First-principles data

- Zr3Cu4 (space group I4/mmm, tetragonal): DFT-r2SCAN C_abs/V of a small sphere in water (400–700 nm) 13 μm²/μm³, C_abs/V of a small sphere in water (700–1350 nm) 4.6 μm²/μm³
- BaMg4Pd (space group Pmma, orthorhombic): DFT-r2SCAN C_abs/V of a small sphere in water (400–700 nm) 27 μm²/μm³, C_abs/V of a small sphere in water (700–1350 nm) 5.1 μm²/μm³
- lukkulaisvaaraite (Ag2Pd14Te9): DFT-r2SCAN C_abs/V of a small sphere in water (400–700 nm) 23 μm²/μm³, C_abs/V of a small sphere in water (700–1350 nm) 4.6 μm²/μm³
- CaNi4In (space group F-43m): DFT-r2SCAN C_abs/V of a small sphere in water (400–700 nm) 26 μm²/μm³, C_abs/V of a small sphere in water (700–1350 nm) 3.6 μm²/μm³
- La8P3OTe4 (space group R-3m): r²SCAN+rVV10 C_abs/V of a small sphere in water (400–700 nm) 9.0 μm²/μm³, C_abs/V of a small sphere in water (700–1350 nm) 17 μm²/μm³
- BaMgPdZn2 (space group Imm2): DFT-r2SCAN C_abs/V of a small sphere in water (400–700 nm) 26 μm²/μm³, C_abs/V of a small sphere in water (700–1350 nm) 3.7 μm²/μm³
- Ti4Nb3Pt2 (space group P-3m1): DFT-r2SCAN C_abs/V of a small sphere in water (400–700 nm) 10 μm²/μm³, C_abs/V of a small sphere in water (700–1350 nm) 2.4 μm²/μm³
- LaNiAg2 (space group Cmcm): DFT-r2SCAN C_abs/V of a small sphere in water (400–700 nm) 20 μm²/μm³, C_abs/V of a small sphere in water (700–1350 nm) 6.1 μm²/μm³